We ran r2SCAN+U on PuTa3O10 in Fddd and found that its μ_Pu is 2.53 Bohr magnetons.
When Pu2Ac2O7 in #227 is calculated with r2SCAN+U, the μ_Pu is 3.59 Bohr magnetons.